hexagonal Pd2Ge (space group P-62m) | r2SCAN meta-GGA | unit cell volume 135.2 Å³ | number of formula units Z 3 | volume per atom 15.02 Å³
Ga4AlAs4Sb (space group Cm) | MACE-MPA-0 (machine-learned potential) | unit cell volume 494.5 Å³ | number of formula units Z 2
Al2NiCu2 (space group I4/mmm) | r2SCAN meta-GGA | unit cell volume (10 atoms) 120.6 Å³
PbSn4Se5 (space group I4/mmm) | GGA-PBEsol | unit cell volume (Z = 2) 534.1 Å³
IrGa (space group P63/mmc) | PET-MAD-S 1.6 (machine-learned potential) | unit cell volume 63.46 Å³ | number of formula units Z 2 | volume per atom 15.87 Å³
Li3NiCoMnO6 (space group C2) | HSE06 hybrid DFT | volume of the unit cell (Z = 2) 199.7 Å³
Rb2PdSeS (space group C2/m) | GGA-PBEsol | cell volume V (20 atoms) 541.9 Å³
CaYH3F (space group R3m) | r2SCAN meta-GGA | cell volume (hexagonal axes, 18 atoms) 227.5 Å³
SrCdSSe (space group R3m) | HSE06 hybrid DFT | cell volume V (hexagonal axes) 301.5 Å³ | number of atoms in the cell 12
DyVO4 (space group I41/amd) | SOGGA | volume of the unit cell (24 atoms) 315.0 Å³ | volume per atom 13.12 Å³
Hg6(PF6)Te4F3 (space group I4/m) | r2SCAN meta-GGA | volume of the conventional unit cell (Z = 4) 1886 Å³
Y2ScIrIn3Sn2 (space group Amm2) | SevenNet-0 (machine-learned potential) (remark: doubtful: it relaxed to a cell whose proportions differ from the given one's by over 8%) | conventional cell volume 440.2 Å³ | number of atoms in the cell 18